We ran r2SCAN meta-GGA on trigonal Sb3AlAs4 (P3m1) (remark: doubtful: it relaxed to a cell whose proportions differ from the given one's by over 8%) and found that its unit cell volume is 271.4 Å³ and its number of formula units Z is 1.

We ran LAK on MgZnSe2 (R3m) and found that its unit-cell volume (hexagonal axes) is 301.8 Å³ and its number of formula units Z is 3.

We ran r2SCAN+rVV10 on CuGaI4 (I-42m) and found that its unit cell volume (Z = 2) is 417.4 Å³ and its volume per atom is 34.78 Å³.

We ran rigid-ion Morse (force field) on trigonal Zr2TiO6 (P-3m1) and found that its unit cell volume (9 atoms) is 96.19 Å³.

When monoclinic Cu5Au2 (C2/m) is calculated with r2SCAN meta-GGA, the cell volume V is 186.1 Å³ and the number of atoms in the cell is 14.

We ran HSE06 hybrid DFT on monoclinic Fe2OCl4 (C2/m) and found that its unit cell volume (14 atoms) is 374.8 Å³ and its volume per atom is 26.77 Å³.

When rutile nickel difluoride is calculated with PET-OMat-S (machine-learned potential), the volume of the unit cell (6 atoms) is 69.05 Å³.

When tetragonal ordered W0.5Mo0.5 (I4_1/amd) is calculated with EAM (force field), the unit-cell volume (16 atoms) is 253.5 Å³ and the volume per atom is 15.85 Å³.

We ran PET-MAD-S 1.6 (machine-learned potential) on tetragonal NbV5Sn2 (P-4m2) and found that its unit cell volume is 124.8 Å³, its number of formula units Z is 1 and its volume per atom is 15.60 Å³.

When tetragonal ditantalum silicide (Ta2Si) (I4/mcm) is calculated with SevenNet-0 (machine-learned potential), the conventional cell volume (12 atoms) is 195.5 Å³ and the volume per atom is 16.29 Å³.

When 4H-tin(IV) sulfide is calculated with PET-MAD-S 1.6+D3(BJ) (machine-learned potential), the unit-cell volume is 137.6 Å³, the number of atoms in the cell is 6 and the volume per atom is 22.93 Å³.

When rhombohedral Mg2SSe (R3m) is calculated with GGA-PBE, the unit cell volume (hexagonal axes) is 298.9 Å³, the number of formula units Z is 3 and the volume per atom is 24.91 Å³.